First-principles data

When antiperovskite Mn3CuN (Pm-3m) is calculated with AM05 (remark: not the ground state), the net moment is 9.21 μB/formula unit.
When CoNi12Ag3 (P4/mmm) is calculated with GGA-PBEsol (remark: another spin order may be lower), the total spin moment is 7.87 μB per formula unit.
We ran GGA-PBEsol on URuIn5 (P4/mmm) (remark: not the ground state) and found that its total magnetic moment per formula unit is 2.25 Bohr magnetons.
We ran r²SCAN on rock salt GaN and found that its magnetic moment per formula unit is 0.00 μB.